DFT results

DFT-r2SCAN predicts that a (111) slab of ruthenium manganese germanide (Ru2MnGe) in Fm-3m, no. 225 (terminated by half a plane of Ge over Ru) has a work function of 4.7 eV.
DFT-r2SCAN gives erbium nickel aluminum germanide (Er3NiAl3Ge2) in P-62m, no. 189 a density of 7.79 g/cm³, an energy above competing phases of -33 meV/atom and a states at Fermi level of 0.42 per eV per atom.
r²SCAN+rVV10 gives C7H7Ag2BrO8S in P-1, no. 2 a hydrostatic bulk modulus of 23.2 GPa.
DFT-r2SCAN predicts that non-crystalline Ta–Zr–O (21.4 at.% Ta, 8.3 at.% Zr and 70.2 at.% O) (remark: a learned potential made the glass) has a static dielectric constant of 20.202.
DFT-HSE06 gives cerium neptunium nitride (CeNpN3) in Pnma, no. 62 a calculated band gap of 0.6 eV.
DFT-r2SCAN predicts that a neutral V_O center in monazite-type SrSeO4 (Wyckoff position 4e at (0.41, 0.22, 0.12), O-rich limit) has a unrelaxed formation energy of 1.79 eV and a change of net moment of 0.0 μB.
DFT-PBEsol predicts that vanadium platinum nitride (V3PtN) in Pm-3m, no. 221 has a calculated band gap of 0.0 eV.
r²SCAN+DMFT at 600 K with a fixed double counting, paramagnetic gives the Zr-Mn-Cu compound Zr4MnCu in I422, no. 97 (double counting: fixed, bands: r2scan, kelvin: 600) a paramagnet's gap by DMFT of 0.0 eV, a mass enhancement by DMFT of 1.40, an electronic heat capacity coefficient γ by DMFT, per formula unit of 34.8 mJ/(mol K²), a paramagnet's largest lasting local moment along one axis by DMFT of 1.33 μB and a largest instantaneous local moment along one axis by DMFT of 2.37 μB.